## monoclinic Hf3OS5 (space group #8), carriers: electrons
HSE06 hybrid DFT results
min[E_CB2(k) − E_CB1(k)] for k near the CBM (HSE06, up to 5 eV): 0.46 eV
HSE06 limited electron DOS mass: 0.98 m₀

## monoclinic ordered ZnSnSb0.5P1.5 (space group #5)
HSE06 hybrid DFT results
calculated Eg: 1.06 eV